Formula	Space group	System	Theory	Remark	Result
Mg4HfIn7	P-3m1	-	r2SCAN meta-GGA	-	field gradient Vzz (Hf) 16.8 ×10²¹ V/m²; field gradient's asymmetry (Hf) 0.00; quadrupole coupling size (Hf) 1366 MHz; highest NQR line (Hf) 293 MHz
rhombohedral Bi2HfCa	R-3m, No. 166	-	r2SCAN+rVV10	-	mean Bader charge (Ca) 1.38 e; mean Bader charge (Hf) 1.57 e; mean Bader charge (Bi) -1.48 e
orthorhombic GaEr2S	Cmcm, No. 63	(101) surface	r2SCAN meta-GGA	on (101), C next to Er, H to Er and Ga	barrier to splitting gaseous CH4 in r2SCAN 0.94 eV; barrier to splitting adsorbed CH4 in r2SCAN 1.14 eV; transition-state energy for splitting CH4 in r2SCAN 0.94 eV; energy of CH4's fragments side by side in r2SCAN 0.13 eV
Bi2MoO6	Aea2	-	HSE06 hybrid DFT	-	formation energy -1.54 eV/atom